{"compound": "KNaSnF₆", "space_group": "Pna2₁", "method": "DFT (r2SCAN)", "max. polar LO freq. [1/cm]": 603}
{"compound": "CaGeSiO₅", "space_group": "C2/c", "method": "DFT (r2SCAN)", "max. polar LO freq. [1/cm]": 1022}
{"compound": "CaTiN₂", "space_group": "P4/nmm", "method": "DFT (r2SCAN)", "max. polar LO freq. [1/cm]": 877}
{"compound": "BaAg2GeSeS3", "space_group": "P1", "method": "r2SCAN and r2SCAN+rVV10", "max. polar LO freq. [1/cm]": 407}
{"compound": "SiTe", "space_group": "Cm", "method": "r2SCAN and r2SCAN+rVV10", "max. polar LO freq. [1/cm]": 491}
{"compound": "KSmS2", "space_group": "R-3m", "method": "r2SCAN and r2SCAN+rVV10", "max. polar LO freq. [1/cm]": 298}
{"compound": "CaPS₄", "space_group": "P1̄", "method": "r2SCAN and r2SCAN+rVV10", "max. polar LO freq. [1/cm]": 651}
{"compound": "Cu₃MgScSe₄", "space_group": "P4̄3m", "method": "DFT (r2SCAN)", "max. polar LO freq. [1/cm]": 353}
{"compound": "BaFe₂(PO₄)₂", "space_group": "P1", "method": "r2SCAN+U and HSE06", "max. polar LO freq. [1/cm]": 1171}
{"compound": "Cs₂ZrMo₃O₁₂", "space_group": "C2/c", "method": "DFT (r2SCAN)", "max. polar LO freq. [1/cm]": 973}
{"compound": "Ba₂YCr₃O₇", "space_group": "Pmmm", "method": "r2SCAN+U and HSE06", "max. polar LO freq. [1/cm]": 687}
{"compound": "NaPr₂(SO₄)₂F₃", "space_group": "C2/c", "method": "DFT (r2SCAN)", "max. polar LO freq. [1/cm]": 1240}
{"compound": "Rb₂CdO₂", "space_group": "Pbcn", "method": "DFT (r2SCAN)", "max. polar LO freq. [1/cm]": 462}
{"compound": "BiCuS2", "space_group": "Pnma", "method": "r2SCAN and r2SCAN+rVV10", "max. polar LO freq. [1/cm]": 329}
{"compound": "Zn₂Sn₂As₃P", "space_group": "C2", "method": "r2SCAN and r2SCAN+rVV10", "max. polar LO freq. [1/cm]": 336}
{"compound": "Mg₂PdO₄", "space_group": "Cmmm", "method": "DFT (r2SCAN)", "max. polar LO freq. [1/cm]": 681}